r2SCAN+rVV10 gives Y4NBr3Cl2 in C2/m an energy above hull of 43 meV/atom, a cohesive energy of 4.93 eV/atom, a states at Fermi level of 0.07 per eV per atom, an unenhanced Sommerfeld coefficient of 1.6 mJ/(mol K²) and a density of 4.70 g/cm³.

r2SCAN+U+rVV10 gives VAg2Cs3Cl9 in P-3m1 an energy above hull of 8 meV/atom, a states at Fermi level of 0.15 per eV per atom, an unenhanced Sommerfeld coefficient of 5.4 mJ/(mol K²) and a density of 4.07 g/cm³.

r²SCAN gives Au4Yb in I4/m an energy above hull of 1 meV/atom, a cohesive energy of 3.70 eV/atom, a states at Fermi level of 0.95 per eV per atom, an unenhanced Sommerfeld coefficient of 11.20 mJ/(mol K²), a density of 16.74 g/cm³ and a formation energy with spin-orbit coupling of -0.564 eV/atom.

r²SCAN predicts that FeScSi2 in Cmce has an energy above hull of 32 meV/atom, a cohesive energy of 5.08 eV/atom, a states at Fermi level of 0.40 per eV per atom, an unenhanced Sommerfeld coefficient of 3.72 mJ/(mol K²) and a density of 4.63 g/cm³. When FeScSi2 (Cmce) is measured, the density is 4.52 g/cm³ (X-ray density, X-ray diffraction).

r²SCAN predicts that TiHfGe2Sb2 in P4mm has an energy above hull of 17 meV/atom, a cohesive energy of 4.46 eV/atom, a states at Fermi level of 0.36 per eV per atom, an unenhanced Sommerfeld coefficient of 5.10 mJ/(mol K²), a density of 8.61 g/cm³ and a formation energy with spin-orbit coupling of -0.477 eV/atom.

r²SCAN predicts that ordered LaGa0.5Al3.5 in P-4m2 has an energy above hull of 33 meV/atom, a cohesive energy of 3.98 eV/atom, a states at Fermi level of 0.46 per eV per atom, an unenhanced Sommerfeld coefficient of 5.45 mJ/(mol K²) and a density of 4.21 g/cm³.

r²SCAN gives AuIrLa4 in P21/m an energy above hull of 44 meV/atom, a cohesive energy of 5.01 eV/atom, a states at Fermi level of 1.10 per eV per atom, an unenhanced Sommerfeld coefficient of 15.54 mJ/(mol K²), a density of 8.53 g/cm³ and a formation energy with spin-orbit coupling of -0.632 eV/atom.

r2SCAN+rVV10 gives Bi2Nb in I4/mcm an energy above hull of 88 meV/atom, a cohesive energy of 3.91 eV/atom, a states at Fermi level of 0.68 per eV per atom, an unenhanced Sommerfeld coefficient of 4.83 mJ/(mol K²), a density of 11.61 g/cm³ and a formation energy with spin-orbit coupling of 0.094 eV/atom.

r²SCAN gives MgY5Se6 in C2/m an energy above hull of 80 meV/atom, a cohesive energy of 5.01 eV/atom, a states at Fermi level of 0.40 per eV per atom, an unenhanced Sommerfeld coefficient of 11.2 mJ/(mol K²) and a density of 5.58 g/cm³.

r²SCAN gives In6CuCa in P4/mmm an energy above hull of 56 meV/atom, a cohesive energy of 2.74 eV/atom, a states at Fermi level of 0.31 per eV per atom, an unenhanced Sommerfeld coefficient of 5.76 mJ/(mol K²) and a density of 6.55 g/cm³.

r²SCAN predicts that Sn3Rh4Sb in Pm has an energy above hull of 1 meV/atom, a cohesive energy of 4.78 eV/atom, a states at Fermi level of 0.46 per eV per atom, an unenhanced Sommerfeld coefficient of 8.64 mJ/(mol K²), a density of 9.91 g/cm³ and a formation energy with spin-orbit coupling of -0.515 eV/atom.

r²SCAN predicts that Au9PdMn2 in P4/mmm has an energy above hull of 35 meV/atom, a cohesive energy of 3.61 eV/atom, a states at Fermi level of 0.33 per eV per atom, an unenhanced Sommerfeld coefficient of 9.4 mJ/(mol K²), a density of 16.2 g/cm³ and a formation energy with spin-orbit coupling of -0.177 eV/atom.